Q: What does r2SCAN+rVV10 give for a film of Sr2Nb5O9(001) on CuAl(001)?
A: The work of separation is 1.76 J m-2, the shortest film–substrate distance is 2.05 angstrom and the ΔΦ (Sr2Nb5O9 relative to CuAl) is -1.87 eV.

Task: estimate the r2SCAN+rVV10 result for Pm-3m KZnF3(100) on Fd-3m Si(100).
Answer: work of separation 0.956 J m-2, shortest film–substrate distance 1.92 angstrom and interface dipole barrier -1.60 eV

Q: What does r2SCAN+rVV10 give for a film of Sn(110) on YP(100)?
A: The work of separation is 0.770 J m-2, the shortest film–substrate distance is 2.77 angstrom and the ΔΦ (Sn relative to YP) is 0.564 eV.

Q: What does r2SCAN+rVV10 give for a film of Si2N2O(110) on Y3GaO6(110)?
A: The work of separation is 1.92 J m-2, the shortest film–substrate distance is 1.64 angstrom and the interface dipole barrier is 3.00 eV.

Q: What does r2SCAN+rVV10 give for a film of Th(111) on CaTa4O11(11-20) (remark: this method failed a lab check: work of separation)?
A: The work of separation is 2.14 J m-2.

Task: estimate the r2SCAN+rVV10 result for Ag(001) on Al2SiO5(001) (andalusite structure) (remark: this method failed a lab check: a work of adhesion's change between two substrates).
Answer: work of separation 0.74 J m-2, adhesion work (no more than twice the surface energy of the metal) 0.74 J m-2 and equilibrium contact angle 115 °

Q: What does r2SCAN+rVV10 give for a film of CaNb2O4(100) on CaS(100)?
A: The work of separation is 0.621 J m-2, the shortest film–substrate distance is 2.82 angstrom and the interface dipole barrier is 1.64 eV.

Q: What does r2SCAN+rVV10 give for I4/mmm Bi2O2Se(103) on Pm-3m SrTiO3(110)?
A: The work of separation is 1.24 J m-2, the shortest film–substrate distance is 1.87 angstrom and the interface dipole barrier is 0.01 eV.